Calculated properties

Task: estimate the DFT-r2SCAN result for PtAuSn2 (P-3m1).
Answer: unscreened intraband plasma energy 6.44 eV, minimum unscreened plasma energy over polarizations 5.58 eV, lowest bulk plasmon energy 13.21 eV, plasmonic quality factor −ε_1/ε_2 at 633 nm 0.57, solar-weighted absorptance of an optically thick sample 30 % and luminous transmittance T_lum for a 10 nm thin film 21 %

Task: estimate the DFT-r2SCAN result for Pd4Cu3Sb2 (C2/m).
Answer: unscreened intraband plasma energy 5.39 eV, minimum unscreened plasma energy over polarizations 4.62 eV, lowest bulk plasmon energy 15.20 eV, plasmonic quality factor −ε_1/ε_2 at 633 nm 0.33, solar-weighted absorptance of an optically thick sample 36 % and luminous transmittance T_lum for a 10 nm thin film 32 %

Task: estimate the DFT-r2SCAN result for BaMg2Ag4Zn (R-3m).
Answer: unscreened intraband plasma energy 5.17 eV, minimum unscreened plasma energy over polarizations 3.77 eV, lowest bulk plasmon energy 7.79 eV, plasmonic quality factor −ε_1/ε_2 at 633 nm 1.3, solar-weighted absorptance of an optically thick sample 25 % and luminous transmittance T_lum for a 10 nm thin film 33 %

Q: What does DFT-r2SCAN give for tetragonal MgMn2AlGe2 (P4mm)?
A: The unscreened intraband plasma energy is 3.43 eV, the minimum unscreened plasma energy over polarizations is 2.38 eV, the lowest bulk plasmon energy is 16.19 eV, the solar-weighted absorptance of an optically thick sample is 50 %, the luminous transmittance T_lum for a 10 nm thin film is 20 % and the hyperbolic window width is 0.00 eV.

Q: What does DFT-r2SCAN give for monoclinic La2Y3S4 (C2/m)?
A: The unscreened intraband plasma energy is 3.58 eV, the minimum unscreened plasma energy over polarizations is 3.01 eV, the lowest bulk plasmon energy is 12.49 eV, the plasmonic quality factor −ε_1/ε_2 at 633 nm is 0.99, the solar-weighted absorptance of an optically thick sample is 42 % and the luminous transmittance T_lum for a 10 nm thin film is 57 %.

Task: estimate the DFT-r2SCAN result for tetragonal NbPd4Al5 (P4/mmm).
Answer: unscreened intraband plasma energy 5.34 eV, minimum unscreened plasma energy over polarizations 4.93 eV, lowest bulk plasmon energy 18.30 eV, plasmonic quality factor −ε_1/ε_2 at 633 nm 0.63, solar-weighted absorptance of an optically thick sample 36 % and luminous transmittance T_lum for a 10 nm thin film 39 %

Task: estimate the DFT-r2SCAN result for tetragonal ScFe2Al4 (I4/mmm).
Answer: unscreened intraband plasma energy 2.39 eV, lowest bulk plasmon energy 16.62 eV, solar-weighted absorptance of an optically thick sample 48 %, luminous transmittance T_lum for a 10 nm thin film 24 % and interband ε_2 averaged over 800–2500 nm 30

Task: estimate the DFT-r2SCAN result for monoclinic RhZn13 (C2/m).
Answer: unscreened intraband plasma energy 5.69 eV, minimum unscreened plasma energy over polarizations 5.54 eV, lowest bulk plasmon energy 13.49 eV, plasmonic quality factor −ε_1/ε_2 at 633 nm 0.14, solar-weighted absorptance of an optically thick sample 32 % and luminous transmittance T_lum for a 10 nm thin film 11 %

Task: estimate the DFT-r2SCAN result for monoclinic Hf2CuBi (P21/m).
Answer: unscreened intraband plasma energy 3.34 eV, minimum unscreened plasma energy over polarizations 1.88 eV, lowest bulk plasmon energy 15.93 eV, solar-weighted absorptance of an optically thick sample 51 %, luminous transmittance T_lum for a 10 nm thin film 28 % and hyperbolic window width 0.00 eV

Q: What does DFT-r2SCAN give for tetragonal Ca4Rh (I41/amd)?
A: The unscreened intraband plasma energy is 2.80 eV, the minimum unscreened plasma energy over polarizations is 2.62 eV, the lowest bulk plasmon energy is 6.22 eV, the plasmonic quality factor −ε_1/ε_2 at 633 nm is 0.82, the solar-weighted absorptance of an optically thick sample is 37 % and the luminous transmittance T_lum for a 10 nm thin film is 52 %.

Q: What does DFT-r2SCAN give for RhSe2 (Pnnm)?
A: The unscreened intraband plasma energy is 4.17 eV, the minimum unscreened plasma energy over polarizations is 3.85 eV, the lowest bulk plasmon energy is 20.83 eV, the solar-weighted absorptance of an optically thick sample is 52 %, the luminous transmittance T_lum for a 10 nm thin film is 28 % and the hyperbolic window width is 0.00 eV.

Q: What does DFT-r2SCAN give for monoclinic Ag3Zn3Al2 (C2/m)?
A: The unscreened intraband plasma energy is 6.33 eV, the minimum unscreened plasma energy over polarizations is 5.47 eV, the lowest bulk plasmon energy is 11.67 eV, the plasmonic quality factor −ε_1/ε_2 at 633 nm is 0.52, the solar-weighted absorptance of an optically thick sample is 25 % and the luminous transmittance T_lum for a 10 nm thin film is 14 %.

Task: estimate the DFT-r2SCAN result for tetragonal CaNi4Si6 (I-42m).
Answer: unscreened intraband plasma energy 4.12 eV, minimum unscreened plasma energy over polarizations 3.04 eV, lowest bulk plasmon energy 18.57 eV, solar-weighted absorptance of an optically thick sample 44 %, luminous transmittance T_lum for a 10 nm thin film 21 % and hyperbolic window width 0.00 eV

Task: estimate the DFT-r2SCAN result for tetragonal Sr2MgIn8 (P4/mmm).
Answer: unscreened intraband plasma energy 5.50 eV, minimum unscreened plasma energy over polarizations 5.40 eV, lowest bulk plasmon energy 11.07 eV, plasmonic quality factor −ε_1/ε_2 at 633 nm 1.5, solar-weighted absorptance of an optically thick sample 19 % and luminous transmittance T_lum for a 10 nm thin film 24 %

Q: What does DFT-r2SCAN give for Hf2ZnGa (Amm2)?
A: The unscreened intraband plasma energy is 4.91 eV, the minimum unscreened plasma energy over polarizations is 3.98 eV, the lowest bulk plasmon energy is 16.67 eV, the solar-weighted absorptance of an optically thick sample is 47 %, the luminous transmittance T_lum for a 10 nm thin film is 37 % and the hyperbolic window width is 0.00 eV.

Q: What does DFT-r2SCAN give for BaZnGa (Imm2)?
A: The unscreened intraband plasma energy is 2.57 eV, the minimum unscreened plasma energy over polarizations is 2.27 eV, the lowest bulk plasmon energy is 10.68 eV, the solar-weighted absorptance of an optically thick sample is 44 %, the luminous transmittance T_lum for a 10 nm thin film is 21 % and the hyperbolic window width is 0.00 eV.